Calculations on hexagonal Mg₃BeFe₈O₁₆ [#186] with DFT-HSE06 yield a calculated Eg of 2.38 eV. Calculations on carbon incorporated on the arsenic sublattice in CuPt-ordered In₂AsP (Δμ at the growth limit of lowest defect ΔHf) with r2SCAN+rVV10 with HSE06 band edges yield a charge-state 0 formation energy (EF at the VB maximum) of 2.86 eV and a charge-state -1 formation energy (EF at the VB maximum) of 2.88 eV. Calculations on tetragonal FeGa₂Se₄ [#82] (elements: metals) with DFT-r2SCAN yield a formation energy of the most stable exchange antisite pair of 0.20 eV. Calculations on monoclinic Sc₆As₂PSe₃ [#12] with DFT-PBEsol yield a heat of formation of -1.62 eV per atom.